Crystal; Symmetry; Case; Functional; Remark; Result
SnS/GeBi2Te4 heterobilayer; -; -; r2SCAN+rVV10 with HSE06 band edges; this method failed a lab check: barrier for holes; hole barrier from GeBi2Te4 into SnS -0.179 eV
Ba2MnTaO6; C2/c; -; r2SCAN+U; -; stiffness coefficient c46 -14.9 GPa
CaInF5; C2/c; La_Ca; r2SCAN with HSE06 band edges; -; "(0/+) thermodynamic transition level above the valence band edge 5.65 eV; (0/+) thermodynamic transition level below the conduction band edge 1.72 eV"
CoNi5; P2/m; biaxial ε∥ = +0.5%, (100) plane; PBEsol+DMFT; -; calculated band-gap energy 0.0 eV